* Sn2OF2 [C2/m]: vdW-DF volume of the unit cell (Z = 4) 422.0 Å³, volume per atom 21.10 Å³
* orthorhombic Ti₂HfC₃ [Immm, #71]: DFT-PBEsol volume of the unit cell (Z = 2) 128.5 Å³, volume per atom 10.71 Å³
* RhZn3 [Pmmn]: DFT-r2SCAN volume of the unit cell (Z = 2) 107.8 Å³
* hexagonal Mg₂PBr [P6̄m2, #187]: DFT-PBE volume of the unit cell (4 atoms) 103.9 Å³, volume per atom 25.97 Å³
* orthorhombic Al₅Pt₄La₂ [Fmmm, #69]: DFT-r2SCAN volume of the unit cell (44 atoms) 854.5 Å³
* trigonal Sn₄Ir [P3₁21, #152]: DFT-HSE06 volume of the unit cell 345.9 Å³, number of formula units Z 3
* tetragonal ZnCN₂ [I4̄2d, #122]: DFT-r2SCAN volume of the unit cell (32 atoms) 417.9 Å³, volume per atom 13.06 Å³
* tetragonal NiUSb₂ [P4/nmm, #129]: DFT-r2SCAN volume of the unit cell 178.8 Å³, number of formula units Z 2
* Ba4Zr3Se10 [I4/mmm]: DFT-PBEsol volume of the unit cell 985.5 Å³, number of formula units Z 2
* tetragonal Li₂Na₂SeTe [P4mm, #99]: vdW-DF3-opt1 volume of the unit cell (6 atoms) 132.3 Å³, volume per atom 22.05 Å³
* cubic Pt₂Ce [Fd3̄m, #227]: revPBE+D3 volume of the unit cell 445.9 Å³, number of atoms in the cell 24
* S [P3221]: DFT-r2SCAN volume of the unit cell 80.63 Å³, number of atoms in the cell 3